Computed values

r²SCAN+U predicts that Sr2Mn2O5 (Pbam) (at 600 K) has a heat-carrier mean free path (median) of 8.6 nm, a κ-weighted median phonon speed of 3.3 km s⁻¹ and a median phonon lifetime (heat-carrying modes) of 2.4 ps.
DFT-r2SCAN gives Ca1 Lu2 O4 (No. 63) (at 600 K) a heat-carrier mean free path (median) of 9.4 nm, a κ-weighted median phonon speed of 2.6 km s⁻¹ and a median phonon lifetime (heat-carrying modes) of 3.4 ps.
DFT-r2SCAN gives BaGa2SiS6 (P1) (at 600 K) a heat-carrier mean free path (median) of 8.1 nm, a κ-weighted median phonon speed of 2.1 km s⁻¹ and a median phonon lifetime (heat-carrying modes) of 3.4 ps.
r²SCAN+rVV10 gives Ca1 Po1 (No. 225) (at 600 K) a heat-carrier mean free path (median) of 23 nm, a κ-weighted median phonon speed of 1.6 km s⁻¹ and a median phonon lifetime (heat-carrying modes) of 14 ps.
DFT-r2SCAN gives garnet-type Sr3In2Ge3O12 (at 300 K) a heat-carrier mean free path (median) of 73 nm, a κ-weighted median phonon speed of 3.0 km s⁻¹ and a median phonon lifetime (heat-carrying modes) of 16 ps.
DFT-r2SCAN predicts that RuPS (P21/c) (at 300 K) has a heat-carrier mean free path (median) of 110 nm, a κ-weighted median phonon speed of 4.2 km s⁻¹ and a median phonon lifetime (heat-carrying modes) of 23 ps.
DFT-r2SCAN gives B4 Bi1 Ga3 O12 (No. 155) (at 300 K) a heat-carrier mean free path (median) of 18 nm, a κ-weighted median phonon speed of 2.5 km s⁻¹ and a median phonon lifetime (heat-carrying modes) of 8.8 ps.
r²SCAN+U predicts that Ni2 O6 Sn1 Zr1 (No. 146) (at 300 K) has a heat-carrier mean free path (median) of 89 nm, a κ-weighted median phonon speed of 3.4 km s⁻¹ and a median phonon lifetime (heat-carrying modes) of 19 ps.
DFT-r2SCAN predicts that Ge1 O3 Sr1 (No. 19) (at 300 K) has a heat-carrier mean free path (median) of 11 nm, a κ-weighted median phonon speed of 2.3 km s⁻¹ and a median phonon lifetime (heat-carrying modes) of 4.3 ps.
r²SCAN+U predicts that perovskite KCoF3 (Pm-3m) (at 300 K) has a heat-carrier mean free path (median) of 2.6 nm, a κ-weighted median phonon speed of 2.9 km s⁻¹ and a median phonon lifetime (heat-carrying modes) of 0.93 ps.
DFT-r2SCAN gives beta-Sr2SiO4 (at 600 K) a heat-carrier mean free path (median) of 6.8 nm, a κ-weighted median phonon speed of 2.8 km s⁻¹ and a median phonon lifetime (heat-carrying modes) of 2.1 ps.
r²SCAN+U gives H2 Mn1 O7 P2 (No. 15) (at 300 K) a heat-carrier mean free path (median) of 18 nm, a κ-weighted median phonon speed of 2.9 km s⁻¹ and a median phonon lifetime (heat-carrying modes) of 5.3 ps.
r²SCAN+rVV10 predicts that Rb2K2BeAs2 (R-3m) (at 300 K) has a heat-carrier mean free path (median) of 10 nm, a κ-weighted median phonon speed of 1.6 km s⁻¹ and a median phonon lifetime (heat-carrying modes) of 5.7 ps.
DFT-r2SCAN gives MgHfIrAl (F-43m) (at 600 K) a heat-carrier mean free path (median) of 17 nm, a κ-weighted median phonon speed of 2.3 km s⁻¹ and a median phonon lifetime (heat-carrying modes) of 7.3 ps.
DFT-r2SCAN gives trigonal Y2O2S (at 300 K) a heat-carrier mean free path (median) of 57 nm, a κ-weighted median phonon speed of 3.4 km s⁻¹ and a median phonon lifetime (heat-carrying modes) of 17 ps.
DFT-r2SCAN gives CaFe2O4-type SrY2O4 (at 600 K) a heat-carrier mean free path (median) of 8.5 nm, a κ-weighted median phonon speed of 3.1 km s⁻¹ and a median phonon lifetime (heat-carrying modes) of 2.6 ps.
DFT-r2SCAN predicts that Al1 Ca3 P3 (No. 64) (at 300 K) has a heat-carrier mean free path (median) of 36 nm, a κ-weighted median phonon speed of 3.5 km s⁻¹ and a median phonon lifetime (heat-carrying modes) of 9.4 ps.
r²SCAN+rVV10 gives As2 Ba1 Ca2 (No. 164) (at 300 K) a heat-carrier mean free path (median) of 35 nm, a κ-weighted median phonon speed of 2.2 km s⁻¹ and a median phonon lifetime (heat-carrying modes) of 14 ps.
r²SCAN+U predicts that olivine-type CoPO4 (at 600 K) has a heat-carrier mean free path (median) of 13 nm, a κ-weighted median phonon speed of 3.5 km s⁻¹ and a median phonon lifetime (heat-carrying modes) of 3.9 ps.
DFT-r2SCAN gives Ir1 P1 Te1 (No. 61) (at 600 K) a heat-carrier mean free path (median) of 56 nm, a κ-weighted median phonon speed of 2.5 km s⁻¹ and a median phonon lifetime (heat-carrying modes) of 28 ps.
DFT-r2SCAN predicts that Ag1 O8 Sc1 Te2 (No. 65) (at 600 K) has a heat-carrier mean free path (median) of 6.2 nm, a κ-weighted median phonon speed of 3.0 km s⁻¹ and a median phonon lifetime (heat-carrying modes) of 2.1 ps.
DFT-r2SCAN predicts that Er1 S2 (No. 14) (at 600 K) has a heat-carrier mean free path (median) of 8.9 nm, a κ-weighted median phonon speed of 2.3 km s⁻¹ and a median phonon lifetime (heat-carrying modes) of 3.7 ps.
DFT-r2SCAN gives Cs1 Dy1 Mo2 O8 (No. 13) (at 300 K) a heat-carrier mean free path (median) of 2.7 nm, a κ-weighted median phonon speed of 1.6 km s⁻¹ and a median phonon lifetime (heat-carrying modes) of 2.2 ps.
DFT-r2SCAN gives ScGeSbO6 (P42nm) (at 300 K) a heat-carrier mean free path (median) of 70 nm, a κ-weighted median phonon speed of 4.2 km s⁻¹ and a median phonon lifetime (heat-carrying modes) of 14 ps.
r²SCAN+U gives hexagonal FeInO3 (P63/mmc) (at 600 K) a heat-carrier mean free path (median) of 25 nm, a κ-weighted median phonon speed of 3.3 km s⁻¹ and a median phonon lifetime (heat-carrying modes) of 6.4 ps.
r²SCAN+rVV10 gives Cl1 Rb1 (No. 221) (at 300 K) a heat-carrier mean free path (median) of 12 nm, a κ-weighted median phonon speed of 2.1 km s⁻¹ and a median phonon lifetime (heat-carrying modes) of 5.5 ps.
DFT-r2SCAN predicts that Sr3GdRhO6 (R-3c) (at 300 K) has a heat-carrier mean free path (median) of 28 nm, a κ-weighted median phonon speed of 2.9 km s⁻¹ and a median phonon lifetime (heat-carrying modes) of 8.0 ps.
DFT-r2SCAN gives La4 O4 S2 Se1 (No. 38) (at 300 K) a heat-carrier mean free path (median) of 35 nm, a κ-weighted median phonon speed of 2.5 km s⁻¹ and a median phonon lifetime (heat-carrying modes) of 14 ps.
DFT-r2SCAN predicts that Ca2 O8 Ti3 (No. 12) (at 300 K) has a heat-carrier mean free path (median) of 21 nm, a κ-weighted median phonon speed of 3.9 km s⁻¹ and a median phonon lifetime (heat-carrying modes) of 5.3 ps.
DFT-r2SCAN gives NbRhGe (F-43m) (at 300 K) a heat-carrier mean free path (median) of 70 nm, a κ-weighted median phonon speed of 2.8 km s⁻¹ and a median phonon lifetime (heat-carrying modes) of 19 ps.
DFT-r2SCAN gives O6 Pt1 Sb1 Sr1 (No. 149) (at 300 K) a heat-carrier mean free path (median) of 30 nm, a κ-weighted median phonon speed of 2.3 km s⁻¹ and a median phonon lifetime (heat-carrying modes) of 13 ps.
r²SCAN+rVV10 predicts that Ba1 Cu1 Te3 Y1 (No. 63) (at 300 K) has a heat-carrier mean free path (median) of 17 nm, a κ-weighted median phonon speed of 1.7 km s⁻¹ and a median phonon lifetime (heat-carrying modes) of 11 ps.